r2SCAN run on RuSbS (space group P2_1/c) finished: K_0 = 143 GPa
r2SCAN run on Ca5CAs2 (space group P2_1/c) finished: crystal density = 2.96 g/cm^3, decomposition energy (negative if stable) = 143 meV per atom, E_coh per atom = 3.76 eV per atom
evGW0 run on K3B6O10Br (space group R3m), r2SCAN-optimized structure finished: calculated band gap E_g = 8.93 eV
r2SCAN run on RbAuH3 (rubidium gold hydride) (space group I4/mmm) finished: EFG tensor eigenvalue V_zz for Rb = 0.166 ×10²¹ V/m², asymmetry parameter of the electric field gradient at Rb = 0.00, Rb quadrupolar coupling magnitude = 0.536 MHz, highest zero-field quadrupole resonance frequency of the Rb nuclei = 0.268 MHz
r2SCAN run on Ce3ScHf2P6 (cerium scandium hafnium phosphide) (space group C2/m) finished: cerium 5d density of states at the Fermi energy per eV per cerium atom = 0.31, cerium 4f density of states at the Fermi energy per eV per cerium atom = 1.83, scandium 3d density of states at the Fermi energy per eV per scandium atom = 0.33, hafnium 5d density of states at the Fermi energy per eV per hafnium atom = 0.49, phosphorus 3p density of states at the Fermi energy per eV per phosphorus atom = 0.071
LDA run on BaMg2Au intermetallic (space group R3m) finished: electronic density of states near the Fermi level (within about 0.2 eV) = 0.629 states/eV per atom, ⟨v_F⟩ = 5.058 10⁵ m/s
r²SCAN+U shifted to the HSE06 gap run on CaFeV(P2O7)2 (space group P1) finished: calculated excess of the optical onset over the energy gap = 0.09 eV, threshold energy for direct absorption of 10 per micrometer = 4.64 eV, 589 nm absorption coefficient due to k-conserving transitions = 0.00 per μm, ideal solar conversion efficiency of a 0.5 micron thick PV cell without phonon-assisted absorption = 6.4 %
r²SCAN+rVV10 run on Pd3Te (palladium telluride) (space group I-4) finished: net magnetization = 0.00 Bohr magnetons per atom
r²SCAN with HSE06 band edges run on CaAgP (calcium silver phosphide) (space group P-62m), Li replacing Ca (Li_Ca) finished: trap level E_t − E_v (0/-) = 0.02 eV, trap depth E_c − E_t (0/-) = 0.13 eV
r2SCAN run on Ba4Pd3 intermetallic (space group I-43d) finished: barium 5d density of states at the Fermi energy per eV per barium atom = 0.48, palladium 4d density of states at the Fermi energy per eV per palladium atom = 0.044
r²SCAN+rVV10 with HSE06 band edges run on K4ZnAs2 (space group R-3m), interstitial H, in the growth that favours it most (remark: further charges may be stable) finished: ΔE_f(q = +1) with the Fermi energy at the VBM = 0.41 eV, ΔE_f(q = -1) with the Fermi energy at the VBM = 2.30 eV
r²SCAN+U run on Mg3NiFe2O4(BO3)2 (space group Pbam) (remark: the magnetic order is undecided) finished: net magnetization = 0.11 Bohr magnetons per atom
r2SCAN run on Ag2BiMnS4 (silver bismuth manganese sulfide) (space group Pmn2_1) finished: net magnetization = 0.50 Bohr magnetons per atom
r²SCAN+U+rVV10 run on KNa2VBr6 (potassium sodium vanadium bromide) (space group R3) finished: EFG tensor eigenvalue V_zz for K = 0.32 ×10²¹ V/m², asymmetry parameter of the electric field gradient at K = 0.00, K quadrupolar coupling magnitude = 0.460 MHz, highest zero-field quadrupole resonance frequency of the K nuclei = 0.230 MHz, EFG tensor eigenvalue V_zz for V = 7.14 ×10²¹ V/m², asymmetry parameter of the electric field gradient at V = 0.00
r2SCAN run on VAlAsO (space group P4/nmm) finished: volume dependence of the magnetic moment, ∂ln m/∂ln V = 2.87, bulk modulus B = 106 GPa
r2SCAN run on Sr2Ag4InGa3 (space group P-4m2) finished: unscreened plasma frequency = 5.12 eV, Fermi velocity v_F (rms) = 7.20 ×10⁵ m/s, ρ_0λ product = 14.0 ×10⁻¹⁶ Ω m², minimum plasma frequency = 2.97 eV, maximum plasma energy ħω_p = 5.91 eV, resistivity × MFP along the best axis = 10.6 ×10⁻¹⁶ Ω m²
r2SCAN run on V12Sn3Si (vanadium tin silicide) (space group Pmmm) finished: density of states at the Fermi level = 0.87 per eV per atom
r2SCAN run on Sc2Ni3IrSn4 intermetallic (space group P-4m2) finished: atomic volume = 18.7 A^3/atom
HSE06 run on Rb2K3Br5 (rubidium potassium bromide) (space group C2/m) finished: calculated band gap E_g = 5.24 eV
r²SCAN+rVV10 run on KCuThSeS2 (space group Cmcm) finished: energy above the convex hull = 5 meV per atom, E_coh per atom = 5.00 eV per atom, crystal density = 5.12 g/cm^3, formation energy E_f calculated with spin–orbit coupling (SOC) = -1.626 eV per atom
r2SCAN run on La2Cu4Ge3As (space group P4mm) finished: arsenic 4p density of states at the Fermi energy per eV per arsenic atom = 0.12
r²SCAN+rVV10 run on IrInH6 (space group C2) (remark: elastically unstable) finished: crystal density = 6.37 g/cm^3
HSE06 run on InGaZnO4 (indium gallium zinc oxide) (space group P2/m), Sn replacing In neighboring Al replacing Zn (Sn_In–Al_Zn), ordered mixed crystal (remark: shallow levels aren't counted) finished: q (only stable state) = 2 e
r2SCAN run on TbRh2Ge2 (terbium rhodium germanide) (space group I4/mmm) finished: average on-site IFC (Tb) = 77 N/m, average on-site IFC (Rh) = 199 N/m, average on-site IFC (Ge) = 183 N/m
r²SCAN+rVV10 run on Pnma Ca2SiO4(100) grown on Fm-3m PbS(110) finished: work of separation per unit area = 0.76 J m⁻², shortest nearest-neighbor distance across the interface = 2.35 Å, interface dipole potential step ΔV = -2.28 eV
r²SCAN+U run on PbFeMo2O8 (lead iron molybdenum oxide) (space group C2/m) finished: valence band edge splitting ΔE_v between spin channels = 1.52 eV, CBM offset between the two spin channels = 0.18 eV
r²SCAN+rVV10 run on P2_1/c Ba2Bi2O5(100) grown on Pmc2_1 AlGaN2(110) [wurtzite (10-10)] finished: work of separation per unit area = 1.26 J m⁻², shortest nearest-neighbor distance across the interface = 1.77 Å, interface dipole potential step ΔV = -1.26 eV
r2SCAN run on Ca19In8N7 (calcium indium nitride) (space group Fm-3m), neutral missing Ca atom (V_Ca), Wyckoff position 48h (0, 0.16, 0.16), in the Ca-rich limit finished: energy of formation with atoms fixed at their unrelaxed positions = 3.16 eV
r²SCAN+rVV10 run on CsCuCrTe2Se (space group P2_1/m) finished: abs(m_spin) on Cr (SOC) = 2.97 μ_B, total spin mag. moment incl. SO coupling = 2.74 μB per formula unit
r2SCAN run on Y2SnSi (yttrium tin silicide) (space group P2_1/m) finished: ratio of absorption cross-section to particle volume for a small sphere suspended in water at wavelengths of 400 to 700 nm = 13 μm²/μm³, ratio of absorption cross-section to particle volume for a small sphere suspended in water at wavelengths of 700 to 1350 nm = 7.6 μm²/μm³
r²SCAN+rVV10 run on Tl2MnZr2Te6 (thallium manganese zirconium telluride) (space group C2/m) finished: net magnetization = 0.00 Bohr magnetons per atom
r²SCAN+rVV10 run on LaCeAg2Sb4 (space group P4mm) finished: DOS at E_F with SOC = 0.38 per eV per atom